DFT results

Formula & Symmetry & Case & lab value & Functional & Remark & Result \\
\hline
In$_{0.25}$Al$_{0.5}$Ga$_{0.25}$N–AlN heterointerface on GaN(0001) & - & - & - & HSE06 + spin-orbit coupling & this method failed a lab check: barrier for holes & E$_v$(In$_{0.25}$Al$_{0.5}$Ga$_{0.25}$N) - E$_v$(AlN) 0.578 eV \\
tetragonal Hf$_3$Pt$_2$Au & P4/mmm & - & - & PET-OMat-S (machine-learned potential) & - & softest optical mode frequency at q = 0 (negative if unstable) 37.07 cm⁻¹ \\
triclinic C$_{19}$H$_{11}$NO$_3$ & P-1 & - & - & r²SCAN+rVV10 shifted to the HSE06 gap & - & E$_{onset}$ (direct absorption, α = 1/μm) 2.92 eV; calculated offset of the absorption onset above the band gap 0.08 eV; E$_{onset}$ (direct absorption, α = 10/μm) 3.03 eV; α$_{dir}$(589 nm) 0.00 per μm; η$_{max}$ of an ideal 0.5 μm thick solar cell (direct transitions only) 5.4 % \\
La4Pd2Ga5 & P2/m & - & - & r2SCAN meta-GGA & - & CIELAB lightness 80; a* 0.00; CIELAB b* (+ yellow, − blue) 8; C*$_{ab}$ 8 \\
trigonal Ba$_3$EuTa$_2$O$_9$ & P-3m1 & - & - & r2SCAN meta-GGA & - & formation energy per atom -3.28 eV/atom \\
cubic Ti$_6$Ga$_2$C & Fm-3m & (100) surface, top layer Ti$_2$Ga$_2$, then Ti$_4$C & - & r2SCAN meta-GGA & - & electron work function 3.60 eV \\
orthorhombic Ba$_5$Te$_4$Se & Immm & at 600 K & - & r²SCAN+rVV10 & - & third- to second-order force ratio F$_3$/F$_2$ in percent at classical thermal displacements 29; 100 × τ$_{4ph}$⁻¹/τ$_{total}$⁻¹ for heat-carrying modes 24; percentage contribution of tunneling to thermal conductivity 13 \\
monoclinic Tl$_2$SrTa$_2$O$_7$ & C2/m & - & - & r²SCAN+rVV10 & - & calculated energy gap 2.11 eV \\
cubic perovskite CsCaCl$_3$ & - & - & density = 2.9 g/cm³ & r²SCAN+rVV10 & - & hull distance 0.0 meV per atom; crystal binding energy relative to isolated atoms 4.08 eV/atom; mass per unit volume 3.00 g/cm³ \\
orthorhombic Sc$_2$NiRuGa$_2$ & Pmma & 1 + 1 superlattice & - & MS-PBEl & doubtful: it includes the strain energy of another functional's geometry & formation energy per atom -0.63 eV/atom \\
triclinic C$_{11}$H$_8$ClN$_3$O & P-1 & - & - & r²SCAN+rVV10 & - & effective mass of electrons at an angle of 3° to the crystallographic a axis 1.9 mₑ; electron effective mass at 7° from the b axis 20 mₑ; m$_e$* (6° from c*) 36 mₑ \\
RbMnPuS3 & Cmcm & - & - & r²SCAN+rVV10 shifted to the HSE06 gap & - & calculated offset of the absorption onset above the band gap 0.65 eV; E$_{onset}$ (direct absorption, α = 10/μm) 2.74 eV; α$_{dir}$(589 nm) 0.00 per μm; η$_{max}$ of an ideal 0.5 μm thick solar cell (direct transitions only) 10.3 % \\